Calculated properties

TaPt7 (C2/m) was studied in SevenNet-l3i5 (machine-learned potential) (remark: without LO-TO splitting), where its highest Γ-point phonon frequency equals 160 1/cm.
GaCd₂LiSe₄ (I4̄, No. 82) was studied in MACE-MPA-0 (machine-learned potential) (remark: without LO-TO splitting), where its highest Γ-point phonon frequency equals 327 1/cm.